| compound | symmetry | case | theory | remark | result |
|---|---|---|---|---|---|
| YBaKSi2O7 | P21/c, monoclinic | strontium atom occupying a potassium lattice site (Sr(K)), in the growth that favours it most | r²SCAN with HSE06 band edges | further charges may be stable | defect formation energy at the valence band maximum (q = +1) -3.90 eV |
| Mo3WS8 | P-6m2, hexagonal | molybdenum vacancy defect (Vac(Mo)), site 2h at 1/3 2/3 0.25, in the growth that favours it most | r²SCAN+rVV10 with HSE06 band edges | - | defect formation energy at the valence band maximum (q = 0) 4.42 eV; defect formation energy at the valence band maximum (q = -1) 4.88 eV; defect formation energy at the valence band maximum (q = -2) 5.42 eV |